Calculated properties

- tetragonal Cs$_2$PtI$_4$Br$_2$ (I4/mmm): r²SCAN+rVV10 shifted to the HSE06 gap refractive index at 589 nm (across c) 3.05, refractive index at 589 nm (along c) 2.43
- triclinic C$_{14}$H$_{12}$O$_5$ (P$\bar{1}$): r²SCAN+rVV10 shifted to the HSE06 gap refractive index at 589 nm (at 32° from b) 1.57, refractive index at 589 nm (at 12° from c) 1.89, refractive index at 589 nm (at 51° from a) 2.09
- CaCu3O(PO4)3 (P21/m): r²SCAN shifted to the HSE06 gap refractive index at 589 nm (along b) 2.14, refractive index at 589 nm (at 30° from a) 1.69, refractive index at 589 nm (at 42° from c) 3.73
- Cs2F6U (No. 71): r²SCAN+U shifted to the HSE06 gap refractive index at 589 nm (along a) 1.52, refractive index at 589 nm (along b) 1.53, refractive index at 589 nm (along c) 1.54
- trigonal CaBeSbH (P3m1): r²SCAN shifted to the HSE06 gap refractive index at 589 nm (across c) 3.44, refractive index at 589 nm (along c) 3.08
- Bi2CuO4 (I4cm): r²SCAN shifted to the HSE06 gap refractive index at 589 nm (across c) 2.51, refractive index at 589 nm (along c) 2.27
- monoclinic Ag$_2$Hg$_7$P$_8$Br$_6$ (C2/m): r²SCAN shifted to the HSE06 gap refractive index at 589 nm (at 14° from c) 2.89, refractive index at 589 nm (at 25° from a) 3.04, refractive index at 589 nm (along b) 3.20
- orthorhombic PbTmCuSe$_3$ (Pnma): r²SCAN shifted to the HSE06 gap refractive index at 589 nm (along a) 3.49, refractive index at 589 nm (along b) 3.67, refractive index at 589 nm (along c) 3.47
- rhombohedral ErBe$_3$P$_3$ (R$\bar{3}$): r²SCAN shifted to the HSE06 gap refractive index at 589 nm (across c) 3.76, refractive index at 589 nm (along c) 4.43
- monoclinic Rb$_2$SiSeS$_2$ (C2/m): r²SCAN+rVV10 shifted to the HSE06 gap refractive index at 589 nm (along b) 1.91, refractive index at 589 nm (perpendicular to the bc plane) 2.01, refractive index at 589 nm (along c) 2.06
- tetragonal KNa$_2$CoO$_4$ (I$\bar{4}$2m): r²SCAN+U shifted to the HSE06 gap refractive index at 589 nm (across c) 2.35, refractive index at 589 nm (along c) 1.96
- CdAs2 (I4122): r²SCAN+rVV10 shifted to the HSE06 gap refractive index at 589 nm (across c) 4.33, refractive index at 589 nm (along c) 4.47
- monoclinic Ba$_2$Ta$_2$S$_7$ (C2/m): r²SCAN+rVV10 shifted to the HSE06 gap refractive index at 589 nm (along b) 2.40, refractive index at 589 nm (at 30° from c) 2.41, refractive index at 589 nm (at 40° from a) 2.46
- hexagonal FrYPo$_2$ (P6$_3$/mmc): r²SCAN+rVV10 shifted to the HSE06 gap refractive index at 589 nm (across c) 3.24, refractive index at 589 nm (along c) 3.18
- hexagonal Ba$_4$Ge$_3$S$_9$Cl$_2$ (P6$_3$): r²SCAN+rVV10 shifted to the HSE06 gap refractive index at 589 nm (across c) 2.20, refractive index at 589 nm (along c) 2.22
- Ba3CrN4 (Pnma): r²SCAN shifted to the HSE06 gap refractive index at 589 nm (along a) 2.74, refractive index at 589 nm (along b) 2.75, refractive index at 589 nm (along c) 2.71
- tetragonal SrPbHg$_2$F$_8$ (I$\bar{4}$m2): r²SCAN shifted to the HSE06 gap refractive index at 589 nm (across c) 1.77, refractive index at 589 nm (along c) 1.76
- trigonal CaPtTeO$_6$ (P312): r²SCAN shifted to the HSE06 gap refractive index at 589 nm (across c) 2.16, refractive index at 589 nm (along c) 1.95
- weberite-type Gd$_3$NbO$_7$ (C222$_1$): r²SCAN shifted to the HSE06 gap refractive index at 589 nm (along a) 2.15, refractive index at 589 nm (along b) 2.15, refractive index at 589 nm (along c) 2.09
- tetragonal BaSrTe$_4$ (P4/nbm): r²SCAN+rVV10 shifted to the HSE06 gap refractive index at 589 nm (across c) 3.99, refractive index at 589 nm (along c) 2.73
- tetragonal SrPbBr$_2$F$_2$ (P4mm): r²SCAN shifted to the HSE06 gap+SOC refractive index at 589 nm (across c) 2.13, refractive index at 589 nm (along c) 2.01
- C12H11ClO4S (P-1): r²SCAN+rVV10 shifted to the HSE06 gap refractive index at 589 nm (at 53° from b) 1.59, refractive index at 589 nm (at 30° from c) 1.81, refractive index at 589 nm (at 25° from a) 1.95
- monoclinic RbPaVO$_5$ (C2/c): r²SCAN shifted to the HSE06 gap refractive index at 589 nm (at 9° from c) 2.05, refractive index at 589 nm (nearly perpendicular to the bc plane) 2.32, refractive index at 589 nm (along b) 2.40
- Hg3ZrO2F6 (P-3m1): r²SCAN+rVV10 shifted to the HSE06 gap refractive index at 589 nm (across c) 1.79, refractive index at 589 nm (along c) 1.63